First-principles data

| compound | space group | case | functional | result |
|---|---|---|---|---|
| chalcopyrite ZnSiAs2 | I-42d | - | revPBE | ε$_s$ 15.1 |
| TlAg$_6$Cu$_6$Al$_{11}$S$_{24}$ | #1 | - | r2SCANh | theoretical E$_g$ 1.07 eV |
| SrH$_4$O$_2$BrCl | #8 | - | HSE06 | volume 19.7 Å³ per atom |
| tetragonal SrCuO$_2$ | - | Si on the Cu site, 12.5% Si | LDA | density of states within about 0.4 eV of the Fermi energy 0.271 states/eV per atom |